DFT results

Calculations on SmCoC₂ in Amm2 with r²SCAN yield a resistivity rise at 300 K of 0.44 % per K, a resistivity at 77 K of 5.5 μΩ cm, a resistivity of 8nm wire along best of three axes at 300 K of 83 μΩ cm, a current weighted mean free path at 300 K of 5.6 nm, a Drude lifetime at 300 K of 19 fs and an electronic thermal conductivity by Wiedemann Franz at 300 K of 12 W/(m K). Calculations on Gd₇LuO₁₂ in I2₁2₁2₁ (at 600 kelvin) with r²SCAN yield a lattice thermal conductivity (a) of 4.8 W/(m K), a lattice thermal conductivity (b) of 4.9 W/(m K) and a lattice thermal conductivity (c) of 4.7 W/(m K). Calculations on Li₂TeI₆ in P3̄1m with MACE-MPA-0+D3(BJ) (machine-learned potential) yield a volume of 34.7 Å³ per atom. Calculations on Nd₃TaO₇ in C222₁ with r²SCAN yield a hole mass (along a) of 1.1 m_e, a hole mass (along b) of 3.6 m_e and a hole mass (along c) of 4.7 m_e.